Compound  Symmetry  Functional  Isochoric thermal pressure coefficient γ$_{V}$ (ML potential, 300 K) [MPa/K]
Li$_{3}$NiUO$_{5}$  Cm  PET-OMat  3.65
TaOsSb  F-43m  PET-OMAD  3.17
YNiGe$_{2}$  Cmcm  PET-OMAD  3.93
LiHo$_{2}$Al  Fm-3m  PET-OMat  1.63
Cr3Ti2CN4  R-3m  PET-OMat  2.15
SrTiN$_{2}$  P4/nmm  PET-OMAD  2.39
SrNdBi6  Fm-3m  PET-OMat  4.52
Rb$_{2}$NaGdCl$_{6}$  P2$_{1}$/c  PET-OMat  2.03
K$_{2}$HgSiSe$_{4}$  I-42m  PET-OMAD  1.97
manganese dioxide  P2/m  PET-OMat  1.24
AgZn3  P63/mmc  PET-OMAD  2.25
TiMoP$_{4}$  Cm  PET-OMAD  3.41